## TaTi2IrO8 in Pmmm
DFT (PBEsol) results
cell volume V: 129.9 Å³
number of formula units Z: 1
volume per atom: 10.82 Å³

## BiNi5S4 in P4/mmm, tetragonal
r²SCAN+rVV10 results
cell volume V (20 atoms): 288.8 Å³

## PdGe3Te4 in Imm2, orthorhombic
r²SCAN+rVV10 results
cell volume V: 391.2 Å³
number of formula units Z: 2
volume per atom: 24.45 Å³

## BiSbSeTe2 in R3m, rhombohedral
PBE+D3(BJ) results
cell volume V (hexagonal axes, 15 atoms): 458.2 Å³

## Zr19Te21 in P31m
DFT (r2SCAN) results
cell volume V (40 atoms): 1014 Å³
volume per atom: 25.34 Å³

## PbTiS3 in Pm-3m, cubic
DFT (r2SCAN) results
cell volume V (Z = 1): 107.9 Å³

## Y4Sb3Te in Pm-3m
r²SCAN+rVV10 results
cell volume V: 234.7 Å³
number of formula units Z: 1

## NaBi4Mg2O4F9 in Cmc21
HSEsol results
cell volume V (80 atoms): 1026 Å³
volume per atom: 12.83 Å³

## HfPd2Au4 in C2/m, monoclinic
DFT (r2SCAN) results
cell volume V (Z = 2): 237.7 Å³

## Ba4Sb2Te in Pbam, orthorhombic
r²SCAN+rVV10 results
cell volume V (14 atoms): 636.7 Å³

## ordered Ag3PTe0.5S3.5 in Pm, monoclinic
DFT (r2SCAN) results
cell volume V (16 atoms): 354.9 Å³

## ZrCo5Al2 in R-3m, rhombohedral
DFT (r2SCAN) results
remark: doubtful
cell volume V (hexagonal axes): 305.2 Å³
number of atoms in the cell: 24

## C10H12O8 in P-1, triclinic
HSE06+D3(BJ) results
remark: doubtful: the cell isn't fully relaxed
cell volume V: 293.4 Å³
number of atoms in the cell: 30

## Cd4SnS3Te2 in R3m, rhombohedral
DFT (PBEsol) results
cell volume V (hexagonal axes, Z = 3): 696.0 Å³
volume per atom: 23.20 Å³

## ordered SnS1.5Se0.5 in R-3m, rhombohedral
PBE+D3(BJ) results
cell volume V (hexagonal axes, 36 atoms): 860.4 Å³
volume per atom: 23.90 Å³

## Li7B4AsO12 in P2, monoclinic
DFT (r2SCAN) results
cell volume V (Z = 1): 198.0 Å³
volume per atom: 8.250 Å³

## Cd2AsCl in P3m1
PW91 results
cell volume V: 123.3 Å³
number of atoms in the cell: 4

## ScInSSe in R3m, rhombohedral
PET-OMat-S (machine-learned potential) results
cell volume V (hexagonal axes): 294.3 Å³
number of formula units Z: 3

## Co3ZnGa2 in P4/mmm, tetragonal
hybrid DFT (HSE06) results
cell volume V (Z = 1): 68.76 Å³

## MgZn6Se7 in R3m, rhombohedral
DFT (r2SCAN) results
cell volume V (hexagonal axes): 975.0 Å³
number of atoms in the cell: 42

## K2ZrCl4Br2 in I4/m, tetragonal
SevenNet-0 (machine-learned potential) results
cell volume V (Z = 2): 585.9 Å³

## ZrPdAg in P4/nmm, tetragonal
SCAN+rVV10 results
cell volume V: 107.6 Å³
number of atoms in the cell: 6

## CuZrF6 (copper(II) hexafluorozirconate) in P-3, trigonal
SevenNet-l3i5 (machine-learned potential) results
cell volume V (24 atoms): 394.7 Å³

## NiAu7 in Fm-3m, cubic
LAK results
cell volume V: 583.9 Å³
number of atoms in the cell: 32